Rb4Ag2BiAs (space group Amm2)
functional: r2SCAN+rVV10
average electron effective mass: 0.27 m_e

Ag2ZnSiS4 (space group Pc), +0.5% uniaxial strain along [001]
functional: PBEsol+D3
average electron effective mass: 0.20 m_e

trigonal PaZrI6 (space group P-31m)
functional: r2SCAN+rVV10
average electron effective mass: 3.10 m_e

orthorhombic CsTb2Ag3Te5 (space group Cmcm)
functional: r2SCAN+rVV10
average electron effective mass: 0.55 m_e

monoclinic P2Se (space group P21/m)
functional: mBEEF
average electron effective mass: 0.25 m_e

triclinic NdVO3 (space group P-1)
functional: r2SCAN+U
average electron effective mass: 13.00 m_e